Computed values

* CeVF$_6$ [C2/m]: r²SCAN+U unit cell volume (16 atoms) 290.1 Å³
* Ga2SiO5 [Pnnm]: r2SCAN unit cell volume 372.2 Å³, number of formula units Z 4
* Ta$_2$TiSi$_2$C$_5$ [P3m1]: SevenNet-0 (machine-learned potential) unit cell volume 123.5 Å³, number of formula units Z 1
* Au$_2$SiS$_3$ [Cc]: r²SCAN+rVV10 unit cell volume 501.7 Å³, number of formula units Z 4
* TiOsP [P-62m]: r2SCAN unit cell volume (Z = 3) 124.5 Å³, volume per atom 13.84 Å³
* RuAl$_3$ [Cmcm]: PET-MAD-S 1.6 (machine-learned potential) unit cell volume 240.3 Å³, number of formula units Z 4
* Nb2PdS4 [P-1]: PET-OMat-S (machine-learned potential) unit cell volume 124.3 Å³, number of formula units Z 1, volume per atom 17.76 Å³
* Ba$_4$Pd$_4$P$_3$ [R3]: r2SCAN unit cell volume (hexagonal axes) 892.3 Å³, number of formula units Z 3